Computed values

Cs₂Hg₃I₈·H₂O [Cm, monoclinic] was studied in DFT-r2SCAN, where its r²SCAN bandgap excluding SOC equals 2.02 eV.
hexagonal Ga₂S₃ (at 600 K) was studied in DFT-r2SCAN, where its phonon frequency at which cumulative κ_lat reaches 50% of the total equals 38 cm⁻¹ and its phonon frequency at which cumulative κ_lat reaches 90% of the total equals 70 cm⁻¹.
Within DFT-r2SCAN, CeClF₃ [C2/m, monoclinic] is found to have a minimum Ce–F interatomic distance of 2.20 Å and a minimum Ce–Cl interatomic distance of 2.68 Å.
Within DFT-r2SCAN, YRh₃Al₂ [P6/mmm, hexagonal] is found to have an elastic shear modulus of 80.7 GPa, a Young's modulus of 207 GPa, a Poisson's ratio ν of 0.28, a crystallographic density Dx of 7.48 g/cc, a hydrostatic bulk modulus of 156 GPa and an elastic anisotropy index Aᵁ of 0.08.
SrMnN₂ [Cmce, orthorhombic] was studied in r²SCAN shifted to the HSE06 gap, where its calculated offset of the absorption onset above the band gap equals 0.32 eV, its threshold energy for direct absorption of 10 per micrometer equals 1.20 eV, its absorption coefficient at 589 nm from direct transitions equals 26 per μm and its limiting efficiency of a 0.5-micrometre-thick solar cell based on the direct absorption spectrum equals 21.5 %.
ordered Mg₀.₇₅Hg₀.₂₅Cl₂ [R3̄m, rhombohedral] was studied in r²SCAN+rVV10, where its E_above_hull equals 22 meV atom⁻¹, its cohesive energy Ec equals 3.25 eV/atom, its crystallographic density Dx equals 3.34 g/cc and its heat of formation with spin-orbit effects included equals -1.858 eV/atom.
Within PET-OMAD-S (machine-learned potential), ordered BeSn₀.₅Ge₀.₅PAs [C2, monoclinic] is found to have a formation energy of -0.20 eV/atom.
Within DFT-r2SCAN, Hf2Mo3Cr [R-3m] is found to have a worst-axis ρ0λ of 36.3 ×10⁻¹⁶ Ω m².
Within r²SCAN shifted to the HSE06 gap, Na₃DyBi₂S₆ [C2/m, monoclinic] is found to have a RI (λ = 589 nm, ⊥ ab plane) of 2.67, a refractive index at 589 nm for light polarized along a of 2.95 and a refractive index n along [010] at λ = 589 nm of 2.96.
Within DFT-r2SCAN, ordered In₀.₆Ga₀.₄P₀.₈As₀.₂ [Imm2, orthorhombic] (-1.5% biaxial strain in the (001) plane) is found to have a lowest optical phonon frequency at Γ (imaginary shown as negative) of 51.37 cm⁻¹.
Within DFT-HSE06, CaRuO4 [I41/amd] (-3% biaxial strain in the (001) plane, other dimensions held) is found to have a magnetization M of 0.00 μ_B/atom.
triclinic CaGe₂O₅ was studied in DFT-r2SCAN, where its aa component of the lattice thermal conductivity tensor at 300 K (BTE with r2SCAN force constants) equals 7.06 W/m·K, its BTE-calculated b-direction phonon thermal conductivity κph at 300 K in r2SCAN equals 7.27 W/m·K, its κL,c(300 K) from DFT (r2SCAN) + phonon BTE equals 7.49 W/m·K, its phonon MFP at 50% of cumulative κL at 300 K from the Boltzmann transport equation with r2SCAN equals 29.7 nm, its isotope-pure κph at T = 300 K, averaged over directions (BTE, r2SCAN) equals 7.64 W/m·K and its relative weight of four-phonon processes in the scattering of heat-conducting phonons at 300 K (r2SCAN Boltzmann transport) equals 5.7 %.
ScFeGe [P6̄2m, hexagonal] (double counting: fixed, bands: r2scan, kelvin: 600) was studied in r²SCAN+DMFT at 600 K with a fixed double counting, paramagnetic, where its DMFT gap in the paramagnetic phase equals 0.0 eV, its maximum single-axis long-lived local moment of the paramagnetic phase from DMFT equals 1.27 Bohr magnetons and its maximum root-mean-square z component of the instantaneous local moment in DMFT equals 2.11 Bohr magnetons.
Within r²SCAN shifted to the HSE06 gap, La₂Ta₂O₇F₂ [C2/m, monoclinic] is found to have a threshold energy for direct absorption of 1 per micrometer of 5.10 eV, a calculated offset of the absorption onset above the band gap of 0.44 eV, a threshold energy for direct absorption of 10 per micrometer of 5.26 eV, an absorption coefficient at 589 nm from direct transitions of 0.00 per μm and a limiting efficiency of a 0.5-micrometre-thick solar cell based on the direct absorption spectrum of 0.0 %.
Within DFT-r2SCAN, Ta₃Sb(PO₄)₆ [R3, rhombohedral] is found to have an electronic contribution to the dielectric constant of 3.23, an ionic dielectric constant ε_ion of 8.62, a real part of the refractive index of 1.80, a birefringence δ of 0.032, an optical reflectivity at photon energies below Eg of 0.081 and an electronic polarizability of 50.1 Å³ per formula unit.
amorphous B63H30N7 at 1.746 g/cm³ was studied in r²SCAN+rVV10 (remark: a learned potential made the glass), where its Young's modulus equals 132.058 GPa, its mean coordination number (MCN) equals 5.521, its average bond distance equals 1.746 Å, its formation energy equals -0.074 eV/atom and its scalar pressure equals 2.017 GPa.